First-principles data

triclinic Ti4Zr3ScTlO16 (P1, #1)
functional: r²SCANh
static dielectric constant κ: 14.6